DFT results

ScHS (space group P213)
functional: r²SCAN
unit cell volume: 174.4 Å³
number of atoms in the cell: 12

tetragonal CuAgHgSiTe4 (space group I-4, No. 82)
functional: r²SCAN
unit cell volume: 475.3 Å³
number of atoms in the cell: 16

B3 MgS
functional: GGA-PBE
unit cell volume: 184.9 Å³
number of atoms in the cell: 8

tetragonal Ba2BiCoO6 (space group I4/mmm, No. 139)
functional: HSE
unit cell volume (20 atoms): 279.8 Å³

Rb2LaLuO4 (space group P2/m)
functional: r²SCAN
unit cell volume: 144.3 Å³
number of formula units Z: 1

tetragonal TlNaPb2I6 (space group P4/mmm, No. 123)
functional: GGA-PBEsol
unit cell volume (10 atoms): 478.0 Å³

Mn5FeIr3 (space group Cmcm)
functional: r²SCAN
unit cell volume (36 atoms): 490.7 Å³
volume per atom: 13.63 Å³

rhombohedral LuAl3O6 (space group R3, No. 146)
functional: SCAN
unit cell volume (hexagonal axes): 283.5 Å³
number of formula units Z: 3

tetragonal Fe2B (space group I4/mcm, No. 140)
functional: HSE
unit cell volume (12 atoms): 114.3 Å³

triclinic C12H4F4Br2O2 (space group P-1, No. 2)
functional: r²SCAN+D3(BJ)
unit cell volume (Z = 1): 308.3 Å³

cubic LiTiRhSn (space group F-43m, No. 216)
functional: GGA-PBEsol
unit cell volume: 241.1 Å³
number of atoms in the cell: 16
volume per atom: 15.07 Å³

cubic IrSbP (space group P213, No. 198)
functional: r²SCAN+rVV10
unit cell volume: 220.4 Å³
number of formula units Z: 4

tetragonal Ag3CuS2 (space group I41/a, No. 88)
functional: r²SCAN
unit cell volume (48 atoms): 923.5 Å³
volume per atom: 19.24 Å³

NiSnSb2 (space group R3m)
functional: GGA-PBEsol
unit cell volume (hexagonal axes): 331.1 Å³
number of formula units Z: 3

orthorhombic Sr2CaSe3 (space group Cmcm, No. 63)
functional: GGA-PBEsol
unit cell volume (Z = 4): 684.9 Å³

rock-salt NaF
functional: GGA-PBE
unit cell volume: 103.5 Å³
number of formula units Z: 4

orthorhombic CsYCdSe3 (space group Cmcm, No. 63)
functional: PET-OMAD-S (machine-learned potential)
unit cell volume: 732.1 Å³
number of formula units Z: 4
volume per atom: 30.51 Å³

BaCaAg2As2 (space group P-3m1)
functional: r²SCAN+rVV10
unit cell volume: 146.4 Å³
number of atoms in the cell: 6

GeSi3 (space group P-4m2)
functional: Tersoff (force field)
unit cell volume: 82.56 Å³
number of formula units Z: 1

orthorhombic Cd3SSe2 (space group Immm, No. 71)
functional: r²SCAN
unit cell volume: 266.2 Å³
number of formula units Z: 2
volume per atom: 22.19 Å³

monoclinic TiSe3 (space group P21/m, No. 11)
functional: r²SCAN+rVV10
unit cell volume: 174.0 Å³
number of atoms in the cell: 8

orthorhombic Hf3GeO8 (space group Cmmm, No. 65)
functional: MACE-MPA-0+D3(BJ) (machine-learned potential)
unit cell volume: 282.8 Å³
number of atoms in the cell: 24

beta-HgS (space group F-43m)
functional: rMS-RPBEl
unit cell volume: 214.1 Å³
number of formula units Z: 4
volume per atom: 26.77 Å³

hexagonal SmMgSi (space group P-62m, No. 189)
functional: r²SCAN
unit cell volume: 202.5 Å³
number of formula units Z: 3